Within PET-MAD, in a cluster expansion on structures that the potential relaxed and DFT didn't, orthorhombic CuTiSi (space group Pnma) (pair: Cu Si) is found to have an order–disorder Tc (MLIP cluster expansion) of 3420 K, a temperature of complete disorder from a cluster expansion fitted to a machine-learned potential of 3745 K, a fraction of antisite defects at 1000 K (ML potential cluster expansion) of 0.0 % and an energy of ordering from the cluster expansion of a machine-learned force field of 169 meV per atom.